DFT results

With DFT-HSE06, we obtain for the Cd 3d5/2 core level of Cu2CdSiS4 [Pmn21] a binding energy EB (E_VBM = 0) of 402.44 eV.
With DFT-r2SCAN, we obtain for the Ca 2p XPS peak of sodalite-type Al₆Ca₄O₁₃ (reference: calcium, in space group 225) a binding energy EB (E_VBM = 0) of 344.13 eV, a BE shift of -2.07 eV, an initial-state BE shift of -5.16 eV and a final-state screening contribution to the chemical shift of 3.09 eV.
Calculations on the In 3d5/2 XPS peak of InMnO₃ [P6₃/mmc] with r2SCAN+U yield a binding energy EB (E_VBM = 0) of 443.87 eV.
Calculations on the Ca 2p3/2 XPS peak of CaO₅V₂ [Pmmn] with r2SCAN+U yield a binding energy EB (E_VBM = 0) of 347.81 eV.
Calculations on the Si 2p XPS peak of orthorhombic Cu₂Se₄SiZn (reference: silicon, in space group 227) with DFT-r2SCAN yield a binding energy EB (E_VBM = 0) of 101.09 eV, a BE shift of 2.30 eV, an initial-state BE shift of 2.23 eV and a final-state screening contribution to the chemical shift of 0.08 eV.
With DFT-HSE06, we obtain for the P 2p3/2 XPS peak of α-P₂Zn a binding energy EB (E_VBM = 0) of 128.46 eV.
With DFT-HSE06, we obtain for the O 1s XPS peak of Ca₂O₇V₂ [P1̄] a binding energy EB (E_VBM = 0) of 526.35 eV.
Calculations on the O 1s XPS peak of layered perovskite Nb₂O₇Sr₂ [Cmc2₁] with DFT-HSE06 yield a binding energy EB (E_VBM = 0) of 526.42 eV.
Calculations on the Si 2p core level of Si2ON2 [Cmc21] (reference: silicon, in space group 227) with DFT-r2SCAN yield a binding energy EB (E_VBM = 0) of 100.21 eV, a BE shift of 1.42 eV, an initial-state BE shift of -0.53 eV and a final-state screening contribution to the chemical shift of 1.95 eV.
With DFT-r2SCAN, we obtain for the Ca 2p XPS peak of Al₂CaO₄ [P2₁/m] (reference: calcium, in space group 225) a binding energy EB (E_VBM = 0) of 344.17 eV, a BE shift of -2.03 eV, an initial-state BE shift of -4.82 eV and a final-state screening contribution to the chemical shift of 2.79 eV.
Calculations on the O 1s XPS peak of alpha-cristobalite O₂Si (reference: IrO2, in space group 136) with DFT-r2SCAN yield a binding energy EB (E_VBM = 0) of 529.73 eV, a BE shift of -0.27 eV, an initial-state BE shift of -3.82 eV and a final-state screening contribution to the chemical shift of 3.55 eV.
Calculations on the Ga 2p XPS peak of Ga₂Te₅ [I4/m] (reference: gallium, in space group 64) with DFT-r2SCAN yield a binding energy EB (E_VBM = 0) of 1116.63 eV, a BE shift of 0.23 eV, an initial-state BE shift of -0.28 eV and a final-state screening contribution to the chemical shift of 0.51 eV.
With DFT-r2SCAN, we obtain for the Si 2p XPS peak of Cu₂S₄SiZn [Pmn2₁] (reference: silicon, in space group 227) a binding energy EB (E_VBM = 0) of 101.24 eV, a BE shift of 2.45 eV, an initial-state BE shift of 2.06 eV and a final-state screening contribution to the chemical shift of 0.39 eV.
Calculations on the O 1s XPS peak of ordered Ge₀.₁₂₅Si₀.₈₇₅O₂ [P3₁21] with DFT-HSE06 yield a binding energy EB (E_VBM = 0) of 527.76 eV.
With r2SCAN+U, we obtain for the Ca 2p3/2 XPS peak of CaNi₄O₈ [R3̄m] a binding energy EB (E_VBM = 0) of 346.91 eV.
Calculations on the Sn 3d XPS peak of C₂O₁₂P₂Sn₄ [P2₁/c] (reference: white tin, in space group 141) with DFT-r2SCAN yield a binding energy EB (E_VBM = 0) of 485.64 eV, a BE shift of 0.74 eV, an initial-state BE shift of -1.36 eV and a final-state screening contribution to the chemical shift of 2.10 eV.
Calculations on the Li 1s XPS peak of Föppl-structure Li₂O₂ (reference: lithium, in space group 229) with DFT-r2SCAN yield a binding energy EB (E_VBM = 0) of 54.05 eV, a BE shift of -0.65 eV, an initial-state BE shift of -3.26 eV and a final-state screening contribution to the chemical shift of 2.61 eV.
Calculations on the O 1s XPS peak of Aurivillius-phase Bi₂O₉SrTa₂ [Cmc2₁] with DFT-HSE06 yield a binding energy EB (E_VBM = 0) of 526.63 eV.
Calculations on the W 4f XPS peak of hexagonal Si₂W (reference: tungsten, in space group 229) with DFT-r2SCAN yield a binding energy EB (E_VBM = 0) of 31.62 eV, a BE shift of 0.22 eV, an initial-state BE shift of 0.14 eV and a final-state screening contribution to the chemical shift of 0.08 eV.
Calculations on the In 3d5/2 XPS peak of Ba₂InO₆Ru [P3̄m1] with DFT-HSE06 yield a binding energy EB (E_VBM = 0) of 439.59 eV.
Calculations on the O 1s XPS peak of InO₄V [Cmcm] with DFT-HSE06 yield a binding energy EB (E_VBM = 0) of 526.54 eV.